## LiTaOsGe [F-43m]
r2SCAN shifted to the HSE06 gap results
α at 589 nm (direct transitions only): 0.00 per μm
η_max of an ideal 0.5 μm thick solar cell (direct transitions only): 8.2 %

## CaPd5In7 [Imm2, orthorhombic]
r2SCAN meta-GGA results
colour parameter L*: 81
CIELAB red-green coordinate a*: 3
b* value: 6
colour coordinate C* (CIELAB): 7

## Ba4PCl5 [Immm, orthorhombic]
r2SCAN+rVV10 results
cell volume per atom: 35.3 Å3/atom

## Nb2Co [I4/mcm, tetragonal]
GGA-PBEsol results
lowest zone-center optical phonon frequency (negative if imaginary): 139.8 cm-1

## Y8P3Te4Se [R-3m, rhombohedral]
r2SCAN+rVV10 results
bare conduction-electron plasma energy E_p: 3.18 eV
smallest principal value of unscreened ħω_p: 2.14 eV
lowest bulk plasmon energy: 16.35 eV
solar absorptance of an opaque sample: 59 %
visible light transmission (VLT) through a 10 nm film: 56 %
spectral extent of optical hyperbolicity: 0.59 eV

## Ni2ZnGa2 [P4/mbm, tetragonal]
r2SCAN meta-GGA results
d_NN(Ni–Ga): 2.40 angstrom
d_NN(Ni–Zn): 2.52 angstrom

## Mg3CdS4 [P-43m, cubic], (211) face, outermost layer a half-occupied layer of Mg2S2, subsurface MgCdS2, from the bulk band edges
r2SCAN meta-GGA results
surface electron affinity: 3.44 eV

## ScAg8Al4 [I4/mmm, tetragonal]
r2SCAN meta-GGA results
electric field gradient V_zz at Sc: 0.64 ×10²¹ V/m²
asymmetry parameter η of the Sc EFG tensor: 0.00
unsigned quadrupole coupling constant (QCC) of Sc: 3.39 MHz
highest nuclear quadrupole resonance frequency of scandium: 0.726 MHz
electric field gradient V_zz at Al: -0.82 ×10²¹ V/m²
asymmetry parameter η of the Al EFG tensor: 0.38

## Mg6AuZn5 [P2/m]
r2SCAN meta-GGA results
Au-5d N(E_F) per eV per Au atom: 0.042
Zn-3d N(E_F) per eV per Zn atom: 0.004

## Pd3Ge4 [R-3m, rhombohedral]
r2SCAN meta-GGA results
remark: metallic, and in good metals electrons carry most of the heat
ratio of bulk modulus to shear modulus: 4.01
speed of longitudinal sound waves: 4.41 km/s
v_t: 1.91 km/s
Debye velocity: 2.16 km/s
Debye temperature (Θ_D): 248 K
lower limit of lattice thermal conductivity: 0.68 W/(m·K)

## RbBaCuSnSe4 [I-4, tetragonal]
HSE06 hybrid DFT results
calculated smallest valence-to-conduction band separation at the same k-point: 1.60 eV
calculated E_g^SOC: 1.59 eV
D_calc: 4.91 g/cm³
signed distance to the hull of all other phases (positive above): 54 meV per atom

## amorphous ZrSiO4, N on O's site, mean over sites, Fermi level at the valence band's top, against N2 molecules and O2 molecules
r2SCAN meta-GGA results
remark: the same calculation in HSE06 failed its lab check; a learned potential made the glass
E_f (q = +1): 4.15 eV
E_f (q = 0): 5.21 eV
E_f (q = -1): 6.63 eV

## Na5Cd2InZr2O10 [C2, monoclinic]
HSE06 hybrid DFT results
calculated smallest valence-to-conduction band separation at the same k-point: 4.03 eV
D_calc: 5.22 g/cm³
signed distance to the hull of all other phases (positive above): 32 meV per atom

## Ga2SbAs [P1, triclinic], Cm order with 58% unlike pairs
r2SCAN meta-GGA results
cell volume per atom: 25.7 Å3/atom

## Na3SmDy2S6 [C2/m, monoclinic]
r2SCAN shifted to the HSE06 gap results
refractive index along c* at a wavelength of 589 nm: 2.23
refractive index n_a at 589 nm: 2.38
refractive index for 589 nm light polarised parallel to the b-axis: 2.38

## potassium metatitanate [Cmcm, orthorhombic]
r2SCAN meta-GGA results
electron polaron level below the CBM: 1.58 eV
stabilization energy due to electron self-trapping: 0.59 eV
electron self-trapping energy at a metal or metalloid site: 0.59 eV

## Ru5Rh4 [I4/mmm, tetragonal]
r2SCAN meta-GGA results
spectral extent of optical hyperbolicity: 0.00 eV
interband ε_2 averaged over 800–2500 nm: 104

## Cmc21 SrBi2Ta2O9(100) on Fd-3m Ge(100)
r2SCAN+rVV10 with HSE06 band edges results
VBM of SrBi2Ta2O9 relative to Ge: -3.25 eV
CBM of SrBi2Ta2O9 relative to Ge: -0.188 eV

## CsLiCd2Cl6 [C2/c]
r2SCAN+rVV10 results
electric field gradient V_zz at Cs: 6.75 ×10²¹ V/m²
asymmetry parameter η of the Cs EFG tensor: 0.35
unsigned quadrupole coupling constant (QCC) of Cs: 0.560 MHz
highest nuclear quadrupole resonance frequency of cesium: 0.119 MHz
electric field gradient V_zz at Li: 0.034 ×10²¹ V/m²
asymmetry parameter η of the Li EFG tensor: 0.43

## In5Ga3P8 [P1, triclinic], Pb atom occupying an In lattice site (site 1 of 5), 1 in 10
optB88-vdW results
remark: doubtful: it includes the strain energy of another functional's geometry
substitution energy: 1.46 eV

## Ba2YInS5 [Cmc2_1, orthorhombic], at 300 K
r2SCAN+rVV10 results
phonon thermal conductivity along the a axis: 3.8 W/(m·K)
lattice thermal conductivity along [010]: 1.1 W/(m·K)
c-axis lattice thermal conductivity: 1.7 W/(m·K)

## ZrTi3B2 [P-1], -0.75% biaxial strain in the (100) plane
PET-MAD-S 1.6 (machine-learned potential) results
strain energy E_s: 1.493 meV per atom
average in-plane stress (tensile positive): -2.177 GPa

## PdSeO3 [C2/m], Nd on Pd's site
r2SCAN+rVV10 with HSE06 band edges results
remark: further charges may be stable
unpaired electron count excluding 4f shells at charge +1: 0.00
unpaired electron count excluding 4f shells at charge 0: 1

## MgZnGeSe4 [I-4, tetragonal]
GW (G0W0 from HSE06) results
calculated bandgap energy: 3.04 eV

## molybdenum(VI) oxide [Pna2_1, orthorhombic]
r2SCAN meta-GGA results
remark: signs depend on the cell's orientation
d33 (SHG): -11.4 pm/V
d32 (SHG): 2.07 pm/V
d31 (SHG): 0.61 pm/V

## Al6P2AsSb3 [P3m1, trigonal], +1.5% biaxial strain in the (11-20) plane
HSE06 hybrid DFT results
cell volume per atom: 25.6 Å3/atom

## CaBiTaO5 [Pbca, orthorhombic]
r2SCAN meta-GGA results
energy above the ground-state hull: 30 meV per atom
E_coh per atom: 5.99 eV/atom
D_calc: 7.38 g/cm³
formation energy per atom including spin-orbit coupling: -2.611 eV/atom

## WOF3 [P2_12_12_1, orthorhombic]
r2SCAN+U and HSE06 results
maximum thickness-shear-mode (TSM) coupling coefficient k²: 0.3 %
largest effective transverse piezoelectric coefficient of a clamped film: 0.11 C m⁻²
highest piezoelectric harvester figure of merit: 0.13 GPa

## VRu3 [P6_3/mmc, hexagonal], (10-10) face
r2SCAN meta-GGA results
WF: 4.64 eV

## BiRuO4 [Pna2_1, orthorhombic]
r2SCAN meta-GGA results
rigidity modulus: 65 GPa
Young's modulus: 161 GPa

## rubidium indium pyrophosphate [P2_1/c, monoclinic], (001) face, outermost layer a half-occupied layer of O, subsurface O
r2SCAN meta-GGA results
surface energy: 0.54 J/m^2

## Pr2Y3Pt3 [P-42_1c, tetragonal]
r2SCAN meta-GGA results
D_calc: 9.17 g/cm³
signed distance to the hull of all other phases (positive above): 51 meV per atom
N(E_F): 1.04 per eV per atom